Formula  Space group  Method  Result
C6H16Cl6N4O4Re  P-1  r2SCAN+rVV10  shortest H–O distance 0.97 Å; shortest N–H distance 1.03 Å; shortest H–C distance 1.08 Å; shortest N–C distance 1.34 Å; shortest H–Cl distance 2.25 Å; shortest Re–Cl distance 2.35 Å
C$_{20}$H$_{26}$MnN$_4$O$_{12}$S$_2$  P$\bar{1}$, triclinic  r2SCAN+rVV10  shortest Mn–O distance 2.15 Å
In$_2$Co$_2$Zr$_3$  Cmmm, orthorhombic  r2SCAN  d$_{NN}$(Co–Co) 2.30 Å; shortest Zr–Co distance 2.62 Å; shortest Co–In distance 2.78 Å; shortest Zr–In distance 3.11 Å
Pd$_2$Ba$_3$Sb$_4$  C2/m, monoclinic  r2SCAN+rVV10  shortest Pd–Sb distance 2.59 Å; shortest Ba–Pd distance 3.44 Å; shortest Ba–Sb distance 3.53 Å
AgAu2  I41/amd  r2SCAN  d$_{NN}$(Ag–Ag) 2.89 Å; shortest Ag–Au distance 2.90 Å; d$_{NN}$(Au–Au) 2.90 Å
CoTlRbBr$_4$  P2$_1$/m, monoclinic  r2SCAN+U+rVV10  shortest Co–Br distance 2.40 Å; shortest Tl–Br distance 3.31 Å; shortest Rb–Br distance 3.34 Å
CuNa$_2$P$_4$O$_{12}$  C2/c, monoclinic  r2SCAN+U  shortest P–O distance 1.48 Å; shortest Cu–O distance 1.94 Å; shortest Na–O distance 2.27 Å
NbZr$_6$Hf  Amm2, orthorhombic  r2SCAN  shortest Zr–Nb distance 2.98 Å; d$_{NN}$(Zr–Zr) 3.01 Å; shortest Hf–Zr distance 3.11 Å
Rb3AgMg2Br9  P-3m1  r2SCAN+rVV10  shortest Mg–Br distance 2.63 Å; shortest Ag–Br distance 2.71 Å; shortest Rb–Br distance 3.72 Å
Ir$_2$Rh$_2$CoCa$_2$B$_4$  Fmmm, orthorhombic  r2SCAN  shortest Co–B distance 2.02 Å; shortest Rh–B distance 2.14 Å; shortest Ir–B distance 2.18 Å; shortest Ca–B distance 2.97 Å
CuAg$_8$F$_6$  P$\bar{1}$, triclinic  r2SCAN  shortest Cu–F distance 1.91 Å; shortest Ag–F distance 2.34 Å
C$_{26}$H$_{18}$F$_8$N$_4$O$_8$  P$\bar{1}$, triclinic  r2SCAN+rVV10  shortest H–N distance 1.04 Å; shortest H–O distance 1.05 Å; shortest C–H distance 1.07 Å; shortest C–O distance 1.22 Å; shortest C–F distance 1.33 Å; shortest C–N distance 1.33 Å